{"compound": "intermetallic DyCu₄Al₈", "space_group": "I4/mmm, tetragonal", "method": "r²SCAN", "interband ε2 (0.5 eV)": 78, "interband ε2 (0.75 eV)": 76, "interband ε2 (1 eV)": 52, "interband ε2 (1.25 eV)": 50, "interband ε2 (1.5 eV)": 39, "interband ε2 (2 eV)": 33}
{"compound": "intermetallic V₂MoMn₃", "space_group": "P4/mmm, tetragonal", "method": "r²SCAN", "interband ε2 (0.5 eV)": 52, "interband ε2 (0.75 eV)": 38, "interband ε2 (1 eV)": 30, "interband ε2 (1.25 eV)": 28, "interband ε2 (1.5 eV)": 25, "interband ε2 (2 eV)": 18}
{"compound": "Y₄Sb₂AsSe", "space_group": "P2/m, monoclinic", "method": "r2SCAN+rVV10", "interband ε2 (0.5 eV)": 2.0, "interband ε2 (0.75 eV)": 0.49, "interband ε2 (1 eV)": 0.95, "interband ε2 (1.25 eV)": 3.9, "interband ε2 (1.5 eV)": 5.9, "interband ε2 (2 eV)": 8.1}
{"compound": "intermetallic CeCoGa", "space_group": "C2/m, monoclinic", "method": "r²SCAN", "interband ε2 (3 eV)": 17, "interband ε2 (5 eV)": 9.8}
{"compound": "intermetallic DyMgIn", "space_group": "P6̄2m, hexagonal", "method": "r²SCAN", "interband ε2 (3 eV)": 13, "interband ε2 (5 eV)": 7.2}
{"compound": "intermetallic PdCu₄Ag", "space_group": "F4̄3m, cubic", "method": "r²SCAN", "interband ε2 (3 eV)": 9.7, "interband ε2 (5 eV)": 3.4}
{"compound": "La₂IrSi₂ (lanthanum iridium silicide)", "space_group": "C2/m, monoclinic", "method": "r²SCAN", "interband ε2 (3 eV)": 14, "interband ε2 (5 eV)": 9.6}
{"compound": "intermetallic Y₂GaSn", "space_group": "P2₁/m, monoclinic", "method": "r²SCAN", "interband ε2 (0.5 eV)": 25, "interband ε2 (0.75 eV)": 23, "interband ε2 (1 eV)": 18, "interband ε2 (1.25 eV)": 13, "interband ε2 (1.5 eV)": 13, "interband ε2 (2 eV)": 13}